{"compound": "Cd5TeS4", "space_group": "I-4m2", "system": "N on Te's site, in the growth that favours it most", "method": "r²SCAN+rVV10 with HSE06 band edges", "remark": "further charges may be stable", "formation energy with Fermi level at valence band top (charge +1) [eV]": 3.55, "formation energy with Fermi level at valence band top (charge 0) [eV]": 2.98, "formation energy with Fermi level at valence band top (charge -1) [eV]": 3.25}
{"compound": "PbAs2O6", "space_group": "P-31m", "system": "N_O, in the growth that favours it most", "method": "r²SCAN with HSE06 band edges", "formation energy with Fermi level at valence band top (charge +1) [eV]": 3.63, "formation energy with Fermi level at valence band top (charge 0) [eV]": 3.91, "formation energy with Fermi level at valence band top (charge -1) [eV]": 5.06}
{"compound": "Ba4Zr3O10", "space_group": "I4/mmm", "system": "interstitial O, in the growth that favours it most", "method": "r²SCAN with HSE06 band edges", "remark": "further charges may be stable", "formation energy with Fermi level at valence band top (charge 0) [eV]": 1.38, "formation energy with Fermi level at valence band top (charge -1) [eV]": 4.19, "formation energy with Fermi level at valence band top (charge -2) [eV]": 6.24}
{"compound": "Ga7AlP8", "space_group": "F-43m", "system": "O on P's site, site 16e at 0.38 0.38 0.38, in the growth that favours it most", "method": "r²SCAN with HSE06 band edges", "formation energy with Fermi level at valence band top (charge +1) [eV]": 2.28, "formation energy with Fermi level at valence band top (charge 0) [eV]": 3.45, "formation energy with Fermi level at valence band top (charge -1) [eV]": 4.95}